Simulation summary

LiLuTi2O6 (space group R3) by r²SCAN -> net magnetic moment per formula unit 0.00 μB
TbNaO$_2$ (space group R$\bar{3}$m) by r²SCAN (remark: 4f moments left out) -> net magnetic moment per formula unit 0.00 μB
RbFeF4 (space group P4/mmm) by r2SCAN+U -> net magnetic moment per formula unit 0.00 μB
Cs3Sr2NpO6 (space group C2/m) by r²SCAN -> net magnetic moment per formula unit 2.00 μB
MoI$_3$ (molybdenum triiodide) (space group C2/m) by r2SCAN+rVV10 -> net magnetic moment per formula unit 0.00 μB
NiPtCo$_2$Ru$_4$ (space group Amm2) by PBEsol (remark: another spin order may be lower) -> net magnetic moment per formula unit 2.90 μB
ZnLa$_3$Cl$_3$ (space group I4$_1$32) by r2SCAN+rVV10 -> net magnetic moment per formula unit 0.00 μB
phenacite-type lithium molybdate by r²SCAN -> net magnetic moment per formula unit 0.00 μB
ZnMg$_2$O$_3$ (space group Cmcm) by HSE06 -> net magnetic moment per formula unit 0.00 μB
Ga$_4$Fe$_4$SiGe (space group C2/m) by PBEsol (remark: not the ground state) -> net magnetic moment per formula unit 4.67 μB
Be$_5$Ir (space group F$\bar{4}$3m) by r²SCAN -> net magnetic moment per formula unit 0.00 μB
Sn$_6$Au$_5$CuLi$_{11}$Na (space group P3m1) by r2SCAN+rVV10 -> net magnetic moment per formula unit 0.00 μB
SnVS$_2$Se$_2$ (space group P$\bar{3}$m1) by r2SCAN-L (remark: another spin order may be lower) -> net magnetic moment per formula unit 1.04 μB
InSc$_3$O$_6$ (space group R3) by r²SCAN -> net magnetic moment per formula unit 0.00 μB
Bi$_2$WTi$_4$ (space group I4/mcm) by r²SCAN -> net magnetic moment per formula unit 0.00 μB
PbZnCe (space group P6$_3$/mmc) by r²SCAN (remark: another spin order may be lower) -> net magnetic moment per formula unit 1.10 μB